DFT results

formula, symmetry, functional, remark, peak tunnelling current density under forward bias [log₁₀ of A/cm²]
K2PbO2 (potassium plumbite), P-1, "Kwant, on bands from HSE06 with spin-orbit coupling", or less, -6